{"formula": "tetragonal Zr₂FePdBi₂", "sg": "I4̄2d", "case": "temperature: 300 K", "xc": "DFT-r2SCAN", "cubic anharmonicity of the forces at classical thermal amplitudes as a percentage of the harmonic term": 13, "4ph percentage of the scattering rate of heat-carrying modes": 3, "percentage contribution of tunneling to thermal conductivity": 3}
{"formula": "hexagonal Cs2NaFeF6", "sg": "R-3m", "case": "at 300 K", "xc": "r²SCAN+U", "cubic anharmonicity of the forces at classical thermal amplitudes as a percentage of the harmonic term": 24, "4ph percentage of the scattering rate of heat-carrying modes": 13, "percentage contribution of tunneling to thermal conductivity": 21}
{"formula": "BaCuCrTe3", "sg": "P21/m", "case": "at 300 K", "xc": "r²SCAN+rVV10", "cubic anharmonicity of the forces at classical thermal amplitudes as a percentage of the harmonic term": 21, "4ph percentage of the scattering rate of heat-carrying modes": 8, "percentage contribution of tunneling to thermal conductivity": 7}